rhombohedral AcSb5O12 (space group R-3m), Sb-121 Mossbauer data / DFT-r2SCAN / mean isomer shift against InSb 3.49 mm/s
Sn5BiSb4 (space group I4/mmm), 121Sb Mössbauer spectrum / r2SCAN+rVV10 / mean isomer shift against InSb -1.38 mm/s
monoclinic SbSe2 (space group C2/m), Sb-121 Mossbauer data / r2SCAN+rVV10 / mean isomer shift against InSb -5.90 mm/s
tetragonal yttrium scandium zirconium antimonide YSc2ZrSb2 (space group I4mm), Sb-121 Mossbauer data / DFT-r2SCAN / mean isomer shift against InSb 2.14 mm/s
Nd3Sb5O12 (space group I-43m), 121Sb Mössbauer spectrum / DFT-r2SCAN / mean isomer shift against InSb -2.89 mm/s
monoclinic calcium silver antimonide Ca2AgSb2 (space group C2/m), Sb-121 Mossbauer data / r2SCAN+rVV10 / mean isomer shift against InSb 0.49 mm/s
monoclinic strontium platinum gold antimonide SrPtAuSb2 (space group P21/m), Sb-121 Mossbauer data / DFT-r2SCAN / mean isomer shift against InSb 0.03 mm/s
tetragonal calcium scandium rhodium antimonide Ca2ScRh4Sb3 (space group P-4m2), Sb-121 Mossbauer data / DFT-r2SCAN / mean isomer shift against InSb 2.25 mm/s
LiAgSb2Se4 (space group P2/m), 121Sb Mössbauer spectrum / DFT-r2SCAN / mean isomer shift against InSb -7.98 mm/s